According to r²SCAN+rVV10, ZnGaSiAs3 (Cm) has a largest principal effective mass of holes of 14.15 m₀, a separation ΔE between the top valence band and the next lower band at the hole band edge of 0.36 eV, a minimum energy separation to the next conduction band for states near the CBM of 0.90 eV, a minimum VB1–VB2 splitting over states near the VBM of 0.29 eV, an energy of the lowest opposite-spin conduction state above the conduction band minimum of 0.00 eV and an absolute VBM offset between spin channels of 0.00 eV.